Calculated properties

Compound & Space group & System & Method & Remark & Lowest optical phonon at the zone centre (negative if imaginary) [cm⁻¹] \\
\hline
CdI2-type SiS2 & P-3m1 & +0.5% uniaxial strain along [11-20] & r²SCAN+D3(BJ) & - & 240.6 \\
ZnIn2S2Se2 & P1 & - & HSE & - & 75.10 \\
W3MoS2Se6 & P3m1 & +1.5% biaxial strain in the (0001) plane, other dimensions held & r²SCAN+D3(BJ) & - & 15.59 \\
HfPbSe3Te & P3m1, No. 156 & +2.4% biaxial strain in the (0001) plane, other dimensions held & rVV10 & - & 13.88 \\
Ga2Al4N3As3 & Cm & +1.6% uniaxial strain along [100] & PET-MAD-S 1.6 (machine-learned potential) & doubtful: this method may have relaxed the cell to another structure than the given one & 54.52 \\
perovskite gadolinium scandate & - & +1% uniaxial strain along [100] & r²SCAN & - & 83.20 \\
CrRh5 & Cmmm, No. 65 & - & GGA-PBEsol & - & 148.1 \\
Al2SbAs & P4/mmm, No. 123 & +2.4% uniaxial strain along [110] & r²SCAN & - & -123.6 \\
CdSbCl & P21/m, No. 11 & - & r²SCAN+D3(BJ) & doubtful: it relaxed to a cell whose proportions differ from the given one's by over 8% & 26.87 \\
Mg3HgS4 & Cmmm, No. 65 & +1.8% shear strain between [100] and [010] & HSE & - & 61.93 \\
LaRu2GeP & I4mm, No. 107 & - & GGA-PBEsol & - & 116.1 \\
CoGaGe & F-43m, No. 216 & - & HSE & - & 184.0 \\